Crystal & Space group & Method & Result \\
\hline
SrAuGe & P6_3/mmc & r2SCAN & site-resolved magnetic moment (Au) 0.04 μB; site-resolved magnetic moment (Ge) 0.08 μB \\
Sr2La6Cu3IrO16 & C2/m & r2SCAN & site-resolved magnetic moment (Ir) 0.50 μB \\